First-principles data

Formula; Symmetry; Theory; Result
Mn4CrVGe2C2; #38; DFT-r2SCAN; "unit cell volume 236.6 Å³; number of atoms in the cell 20; volume per atom 11.83 Å³"
Zr2CS MAX phase; P63/mmc; DFT-PBEsol; "unit cell volume 120.2 Å³; number of atoms in the cell 8"
Hg2CdSeTe2; #119; DFT (LDA); "unit cell volume 382.0 Å³; number of formula units Z 2"
diamond-cubic Ge; #227; PET-OMat-S (machine-learned potential); "unit cell volume (8 atoms) 191.9 Å³; volume per atom 23.99 Å³"
CdZnAs2P2; #1; DFT-HSE06; "unit cell volume 131.8 Å³; number of formula units Z 1"
C18H12N2S2; #2; HSE06+D3(BJ); unit cell volume (Z = 1) 355.7 Å³
ordered CoPdGe0.5Si0.5; #99; DFT-PBEsol; "unit cell volume (6 atoms) 80.58 Å³; volume per atom 13.43 Å³"
SnGe2O3; P4/mmm; MACE-MPA-0 (machine-learned potential); "unit cell volume 179.5 Å³; number of atoms in the cell 12"